According to r2SCAN+U, Cu2CoO4 (Fd-3m) (remark: without scattering by electrons or spins) has a κL along a at room temperature (BTE, r2SCAN+U) of 40.15 W/(m K), a lattice thermal conductivity along the b axis at room temperature (BTE, r2SCAN+U) of 40.15 W/(m K), a c-axis lattice thermal conductivity at room temperature from the Boltzmann transport equation with r2SCAN+U of 40.15 W/(m K), a phonon thermal conductivity κph in the direction where it is highest, from the Boltzmann equation with r2SCAN+U at room temperature of 40.15 W/(m K) and an average lattice thermal conductivity of the isotopically pure crystal at room temperature (BTE, r2SCAN+U) of 40.57 W/(m K).
According to r2SCAN with spin–orbit coupling, ZnGaAlS4 (I-4) has a valence-band ΔSO of 0.073 eV, a spin splitting of the valence band of 0.00 meV, a linear spin-splitting coefficient for holes of 0.10 eV Å and a CB spin splitting of 0.00 meV.
According to DFT-r2SCAN, Zr3Pd2ZnAl3 (P-62m) has an unscreened free-carrier plasma energy ħω_p of 3.12 eV, a lowest bare plasma energy over all polarisations of 2.76 eV, a lowest plasmon frequency of 14.72 eV, a −ε1/ε2 at 633 nm of 0.11, a solar absorptivity of the opaque material of 41 % and a visible light transmittance of a 10 nm film of 22 %.
According to r2SCAN+rVV10, R-3m PdCoO2(0001) on P42/m La2Pd2O5(110) has a shortest interfacial contact distance of 2.00 Å and an interface dipole Δ of 3.47 eV.
According to r2SCAN+rVV10 shifted to the HSE06 gap, C12H10O2PbS2 (P21/c) has a calculated excess of the optical onset over the energy gap of 0.48 eV, a direct absorption onset at α = 10 μm⁻¹ of 3.38 eV, a direct absorption coefficient at 589 nm of 0.00 per μm and an ideal solar cell efficiency η (thickness L = 0.5 μm, direct absorption) of 11.6 %.
At the DFT-r2SCAN level, Ba2SrGe2 (C2/c) shows a shear modulus μ of 11.8 GPa, an elastic modulus (E) of 30.3 GPa, a Poisson's ratio ν of 0.29, a theoretical density of 4.53 g/cm³, a hydrostatic bulk modulus of 22.3 GPa and an elastic anisotropy index Aᵁ of 5.0.
According to DFT-r2SCAN, the Pt/α-Ga2O3(0001) interface has an interfacial energy of 1.71 J m-2.
According to DFT-r2SCAN, Nb3Pt2N (P4_132) has a N(EF) of 0.68 per eV per atom.